DFT results

r2SCAN predicts that Sr2Bi (P4/nmm) has a formation energy E_f of the most favorable swap defect between two different elements of 2.97 eV.